{"compound": "NaAgGaAlO4", "space_group": "Pc, no. 7", "method": "HSE06", "computed least direct gap [eV]": 3.26}
{"compound": "MgZnTi2O6", "space_group": "C2/c, no. 15", "method": "HSE06", "computed least direct gap [eV]": 5.16, "computed band gap with spin-orbit coupling [eV]": 5.06}